{"formula": "vacancy-ordered double perovskite Cs₂MoCl₆", "xc": "AM05", "unit cell volume (36 atoms) [Å³]": 1160}
{"formula": "Al₄NAsSb₂", "sg": "P3m1", "xc": "r2SCAN meta-GGA", "unit cell volume (8 atoms) [Å³]": 180.4}
{"formula": "Si₂Se₃S", "sg": "P1", "xc": "DFT-LDA", "unit cell volume [Å³]": 153.5, "number of atoms in the cell": 6, "volume per atom [Å³]": 25.59}
{"formula": "InGa₂Al₃Sb₆", "sg": "P31m", "xc": "PET-MAD-S 1.6 (machine-learned potential)", "unit cell volume (12 atoms) [Å³]": 361.6}